compound & symmetry & functional & result \\
\hline
Sc2Co12P7 & P-6 & DFT (r2SCAN) & cell volume V 237.7 Å³; number of formula units Z 1 \\
ZnZrNi2 & P4/mmm & DFT (PBEsol) & cell volume V 54.95 Å³; number of formula units Z 1 \\
Ti4Nb7Mo & I4/mmm & SevenNet-l3i5 (machine-learned potential) & cell volume V (24 atoms) 422.1 Å³ \\
Ag3Cd5Ga9Te20 & R3 & r2SCAN+rVV10 & cell volume V (hexagonal axes, Z = 3) 3442 Å³ \\
MoBiAs & C2/m & OFR2 & cell volume V 268.6 Å³; number of formula units Z 4 \\
Ti2Mn2GaC3 & P63/mmc & DFT (PBE) & cell volume V 171.5 Å³; number of atoms in the cell 16 \\
In4TeSeS2 & Cm & r2SCAN+D3(BJ) & cell volume V 478.3 Å³; number of formula units Z 2; volume per atom 29.89 Å³ \\
ReSi2O6 & P-31m & DFT (r2SCAN) & cell volume V 80.01 Å³; number of formula units Z 1 \\
Zr4NiGe & I422 & DFT (r2SCAN) & cell volume V (Z = 2) 231.1 Å³; volume per atom 19.26 Å³ \\
InScAlN3 & P3m1 & DFT (PBEsol) & cell volume V 159.6 Å³; number of atoms in the cell 12; volume per atom 13.30 Å³ \\
Ta2CSe2 & R-3m & HSE06+D3(BJ) & cell volume V (hexagonal axes) 242.7 Å³; number of formula units Z 3 \\
Ni9ZnBi2 & P4/mmm & SevenNet-0 (machine-learned potential) & cell volume V (12 atoms) 157.0 Å³ \\
As4TeSe5 & P1 & r2SCAN+rVV10 & cell volume V (10 atoms) 277.5 Å³; volume per atom 27.75 Å³ \\
Zn2Cd2SSe2Te & Cm & hybrid DFT (HSE06) & cell volume V 421.4 Å³; number of formula units Z 2 \\
W4CuAl5 & P4/mmm & DFT (PBEsol) & cell volume V (10 atoms) 149.3 Å³ \\
SmAgSe2 & P3m1 & r2SCAN+rVV10 & cell volume V (Z = 1) 107.5 Å³; volume per atom 26.88 Å³ \\
Y2CoNi3Si2Ge2 & I212121 & DFT (r2SCAN) & cell volume V (Z = 4) 607.4 Å³ \\
GaPO4 & I-4 & DFT (r2SCAN) & cell volume V 178.4 Å³; number of atoms in the cell 12 \\
NiSeS5F2 & P1 & rev-vdW-DF2 & cell volume V 172.9 Å³; number of atoms in the cell 9 \\
Sc3O4Br & P4/mmm & MACE-MPA-0 (machine-learned potential) & cell volume V (8 atoms) 116.9 Å³ \\
L21 ZrCu2In & - & rMS-RPBEl & cell volume V 261.5 Å³; number of atoms in the cell 16; volume per atom 16.34 Å³ \\
K4Ba4Bi4HfSn3O24 & I4mm & DFT (r2SCAN) & cell volume V (Z = 2) 1151 Å³ \\
YLuAl2O6 & R-3 & SevenNet-l3i5 (machine-learned potential) & cell volume V (hexagonal axes) 379.6 Å³; number of atoms in the cell 30; volume per atom 12.65 Å³ \\
Cu2GaAlS2Se2 & C2 & DFT (r2SCAN) & cell volume V 320.4 Å³; number of atoms in the cell 16 \\
AgZn2GaSe4 & I-42m & DFT (r2SCAN) & cell volume V 380.2 Å³; number of atoms in the cell 16; volume per atom 23.76 Å³ \\
TiWInC & P63mc & TM & cell volume V 115.3 Å³; number of formula units Z 2 \\
HfGe2O6 & C2/c & r2SCAN+rVV10 & cell volume V 497.9 Å³; number of atoms in the cell 36 \\
RbMgCl3 & P63/mmc & r2SCAN+rVV10 & cell volume V (Z = 2) 257.1 Å³ \\
InGaTe2 & R3m & PBE+D3(BJ) & cell volume V (hexagonal axes) 387.4 Å³; number of formula units Z 3; volume per atom 32.28 Å³ \\
Ge & - & DFT (PBE) & cell volume V (8 atoms) 191.1 Å³ \\
LiBaP & P213 & r2SCAN+rVV10 & cell volume V 313.7 Å³; number of formula units Z 4 \\
SrPbZrTiO6 & Pmm2 & MACE-MPA-0+D3(BJ) (machine-learned potential) & cell volume V 136.9 Å³; number of atoms in the cell 10 \\